* tetragonal CdZnAg2Au4 (No. 139): r²SCAN+rVV10 theoretical VBM–CBM gap 0.00 eV
* tetragonal ZnAg4Sc5 (No. 123): HSEsol theoretical VBM–CBM gap 0.00 eV
* LiSrTlSn (R3m): HSE06 hybrid DFT theoretical VBM–CBM gap 0.00 eV
* orthorhombic InAuTe2 (No. 72): evGW0 theoretical VBM–CBM gap 1.61 eV
* Hg2P2O7·2H2O (P-1): r2SCAN meta-GGA theoretical VBM–CBM gap 2.58 eV
* monoclinic W2SmTlO8 (No. 15): HSE06 hybrid DFT (remark: 4f levels left out) theoretical VBM–CBM gap 4.42 eV
* NaSb3O4Cl2 (Amm2): HSE06 hybrid DFT theoretical VBM–CBM gap 2.85 eV
* tetragonal Pd4Ni3Mg (No. 123): DFT (PBEsol) theoretical VBM–CBM gap 0.00 eV